Computed values

With r²SCAN+U, we obtain for Ba2NiO6Pa (Fm-3m) a local magnetic moment on Ni of 1.37 Bohr magnetons and a local magnetic moment on O of -0.07 Bohr magnetons.
Calculations on CoHf4 (I4/m) with r2SCAN meta-GGA yield a local magnetic moment on Co of 1.49 Bohr magnetons.
With r2SCAN meta-GGA, we obtain for O4TaYb (C2/c) a local magnetic moment on Yb of 0.94 Bohr magnetons.
Calculations on Fe4TaV (F-43m) with r2SCAN meta-GGA yield a local magnetic moment on Ta of -0.56 Bohr magnetons, a local magnetic moment on V of -1.94 Bohr magnetons and a local magnetic moment on Fe of 2.23 Bohr magnetons.